First-principles data

Formula  Symmetry  Method  Remark  κ_L along a at room temperature (BTE, r2SCAN+U) [W/m-K]  r2SCAN+U phonon thermal conductivity in the b direction at room temperature from the Boltzmann transport equation [W/m-K]  Lattice thermal conductivity along the c axis at room temperature (BTE, r2SCAN+U) [W/m-K]  Lattice thermal conductivity along the most conductive direction at room temperature (BTE, r2SCAN+U) [W/m-K]  Average lattice thermal conductivity of the isotopically pure crystal at room temperature (BTE, r2SCAN+U) [W/m-K]
magnesium vanadium oxide Mg2VO3  Fddd  r2SCAN+U  without scattering by spins  26.74  24.77  20.24  26.74  24.56
nickel platinum oxide NiPtO3  P21/c  r2SCAN+U  without scattering by spins  24.93  20.32  17.16  24.96  21.04